DFT results

formula & space group & theory & result \\
\hline
inverse spinel magnesium indate & #74 & DFT (r2SCAN) & Mg phonon band center 316 cm^-1; In phonon band center 175 cm^-1; O phonon band center 435 cm^-1 \\
NaIO₂F₂ & #63 & DFT (r2SCAN) & Na phonon band center 184 cm^-1; I phonon band center 198 cm^-1; O phonon band center 425 cm^-1; F phonon band center 246 cm^-1 \\
Fe₃Co & #123 & DFT (r2SCAN) & Fe phonon band center 235 cm^-1; Co phonon band center 229 cm^-1 \\
chalcopyrite copper aluminum selenide & #122 & DFT (r2SCAN) & Cu phonon band center 116 cm^-1; Al phonon band center 309 cm^-1; Se phonon band center 162 cm^-1 \\
BiGaAlSe₄ & #126 & r²SCAN+rVV10 & Bi phonon band center 74 cm^-1; Ga phonon band center 177 cm^-1; Al phonon band center 308 cm^-1; Se phonon band center 144 cm^-1 \\
RbCr5Se8 & C2/m & DFT (r2SCAN) & arithmetic mean of the phonon frequencies 168 cm^-1; ΘD from the first moment of the phonon DOS 323 K; largest gap in the vibrational density of states (VDOS) 15 cm^-1; ZPE 31.3 meV per atom; gravimetric heat capacity at constant volume (298 K) 0.335 J g⁻¹ K⁻¹ \\
CsNaPH & #156 & r²SCAN+rVV10 & Cs phonon band center 54 cm^-1; Na phonon band center 145 cm^-1; P phonon band center 166 cm^-1; H phonon band center 993 cm^-1 \\
Cu₆GeNbS₈ & #186 & DFT (r2SCAN) & Cu phonon band center 130 cm^-1; Ge phonon band center 190 cm^-1; Nb phonon band center 233 cm^-1; S phonon band center 269 cm^-1 \\
CsNdO2 & P63/mmc & DFT (r2SCAN) & Cs phonon band center 79 cm^-1; Nd phonon band center 134 cm^-1; O phonon band center 313 cm^-1 \\
CH₃NH₃F & #160 & r²SCAN+rVV10 & C phonon band center 696 cm^-1; H phonon band center 1719 cm^-1; N phonon band center 699 cm^-1; F phonon band center 195 cm^-1 \\
Zr4Zn2O & C2/m & DFT (r2SCAN) & Zr phonon band center 154 cm^-1; Zn phonon band center 155 cm^-1; O phonon band center 387 cm^-1 \\
La₂ZnCoO₆ & #148 & r²SCAN+U & La phonon band center 126 cm^-1; Zn phonon band center 202 cm^-1; Co phonon band center 347 cm^-1; O phonon band center 383 cm^-1 \\
alpha-gallia & - & DFT (r2SCAN) & Ga phonon band center 237 cm^-1; O phonon band center 488 cm^-1 \\
ilmenite sodium metaantimonate & - & DFT (r2SCAN) & Na phonon band center 196 cm^-1; Sb phonon band center 238 cm^-1; O phonon band center 465 cm^-1 \\
CdZnTeSe & #9 & r²SCAN+rVV10 & Cd phonon band center 98 cm^-1; Zn phonon band center 140 cm^-1; Te phonon band center 114 cm^-1; Se phonon band center 152 cm^-1 \\
CaBi₂FeO₆ & #146 & r²SCAN+U & arithmetic mean of the phonon frequencies 275 cm^-1; ΘD from the first moment of the phonon DOS 528 K; largest gap in the vibrational density of states (VDOS) 16 cm^-1; ZPE 51.2 meV per atom; gravimetric heat capacity at constant volume (298 K) 0.345 J g⁻¹ K⁻¹ \\
NaCrSeS & #160 & DFT (r2SCAN) & Na phonon band center 162 cm^-1; Cr phonon band center 224 cm^-1; Se phonon band center 152 cm^-1; S phonon band center 242 cm^-1 \\
CuCoAlO₄ & #91 & r²SCAN+U & arithmetic mean of the phonon frequencies 404 cm^-1; ΘD from the first moment of the phonon DOS 774 K; largest gap in the vibrational density of states (VDOS) 42 cm^-1; ZPE 75.0 meV per atom; gravimetric heat capacity at constant volume (298 K) 0.592 J g⁻¹ K⁻¹ \\
Ga-jadeite (NaGaSi₂O₆) & - & DFT (r2SCAN) & Na phonon band center 205 cm^-1; Ga phonon band center 232 cm^-1; Si phonon band center 596 cm^-1; O phonon band center 524 cm^-1 \\
bytízite (Cu₃SbSe₃) & - & DFT (r2SCAN) & Cu phonon band center 107 cm^-1; Sb phonon band center 107 cm^-1; Se phonon band center 145 cm^-1 \\
Sm₂MgGe₂ & #127 & DFT (r2SCAN) & Sm phonon band center 108 cm^-1; Mg phonon band center 197 cm^-1; Ge phonon band center 153 cm^-1 \\
Cu₆MnTaSe₈ & #216 & DFT (r2SCAN) & Cu phonon band center 134 cm^-1; Mn phonon band center 222 cm^-1; Ta phonon band center 158 cm^-1; Se phonon band center 158 cm^-1 \\
cubic antiperovskite Ca₃SbN & - & DFT (r2SCAN) & Ca phonon band center 183 cm^-1; Sb phonon band center 96 cm^-1; N phonon band center 378 cm^-1 \\
BaPr₂In₂O₇ & #136 & DFT (r2SCAN) & Ba phonon band center 92 cm^-1; Pr phonon band center 141 cm^-1; In phonon band center 187 cm^-1; O phonon band center 362 cm^-1 \\